First-principles data

Within DFT (r2SCAN), Pt7Ni in Fm-3m (+1% biaxial strain in the (001) plane) (remark: doubtful) is found to have a magnetic moment of 0.4 μB per atom.